Simulation summary

[HSE06, on the structure from r²SCAN, of the electrons alone, at long wavelengths] monoclinic PuNbO4 (space group C2/c): birefringence = 0.113, refractive index = 2.257
[r²SCAN+rVV10] trigonal Mn2SCl2 (space group P-3m1): nearest neighbours (Mn–Cl) = 2.53 Å, nearest neighbours (Mn–S) = 2.58 Å
[HSE] tetragonal YAgMgF6 (space group P42nm): calculated band gap = 4.9 eV
[DFT-LDA] Ag5Mg (space group R32): density of states within about 0.2 eV of the Fermi level = 0.276 states/eV per atom
[r²SCAN+rVV10] trigonal Sr2LaSe3 (space group P-3m1): electrons per atom (filled shells, La 5d) = 2.1, electrons per atom (filled shells, La 4f) = 0.2, band centre from the Fermi level (filled shells, La 4f) = -3.04 eV, electrons per atom (filled shells, Se 4p) = 5.1, band centre from the Fermi level (filled shells, Se 4p) = -4.04 eV
[r²SCAN+rVV10 with HSE06 band edges] hexagonal MoTe2 (molybdenum ditelluride) (space group P-6m2), antisite Mo on the Te sublattice (Mo_Te), 2g (0, 0, 0.24), in the defect's most favourable growth limit (remark: further charges may be stable): formation energy with Fermi level in mid gap = 4.19 eV
[r²SCAN] tetragonal MgVNi6 (space group P4/mmm): field gradient Vzz (Mg) = 0.19 ×10²¹ V/m², field gradient's asymmetry (Mg) = 0.00, quadrupole coupling size (Mg) = 0.921 MHz, highest NQR line (Mg) = 0.276 MHz, field gradient Vzz (V) = 0.21 ×10²¹ V/m², field gradient's asymmetry (V) = 0.00
[r²SCAN+rVV10] cubic BaNbO3(100) deposited on rhombohedral CdCN2(01-12): shortest distance across = 2.17 Å, interface dipole = -0.60 eV
[HISS] MgZrIrCu (space group F-43m): bulk modulus = 148 GPa
[Boltzmann transport at a constant relaxation time (r²SCAN's bands fitted to HSE06's, with spin-orbit coupling)] tetragonal CdSb2 (space group I4122), temperature: 600, bands: hse06, doping: 19: Seebeck coefficient with 10¹⁹ electrons per cm³ at 600 K from the bands alone = -193 μV/K, conductivity mass with 10¹⁹ electrons per cm³ at 600 K = 0.16 mₑ, complexity factor with 10¹⁹ electrons per cm³ at 600 K = 1.5, peak power factor with electrons at 600 K for 10 fs = 9.5 μW/(cm K²), peak power factor with electrons at 600 K for 10 fs along the best axis = 14.3 μW/(cm K²), ratio of the best axis's peak power factor with electrons at 600 K to the worst axis's at that doping = 2.0
[r²SCAN+rVV10] γ-iron oxyhydroxide (space group Cmc21): net magnetic moment = 0.0 μB per atom
[GGA-PBEsol] tetragonal Ca2AuPd (space group P4/mmm) (remark: without LO-TO splitting): highest zone-center phonon frequency = 209 cm⁻¹
[HSE] amorphous Al2SiO5, Co on Al's site (remark: this method failed its lab check; a learned potential made the glass; HSE06 spreads holes too much in silica; often metastable): standard deviation over sites of the transition level above valence band (-1/-2) = 0.42 eV
[r²SCAN] orthorhombic TaV2WB2 (space group Amm2): formation energy = -0.6 eV per atom
[SevenNet-0 (machine-learned potential)] Cu2ZnIn2Se2S3 (space group Cm): transverse speed of sound in a polycrystal = 1.917 km/s, elastic Debye temperature = 226.1 K
[r²SCAN] TiB2 on F-terminated diamond(001): interface energy = -0.41 J/m²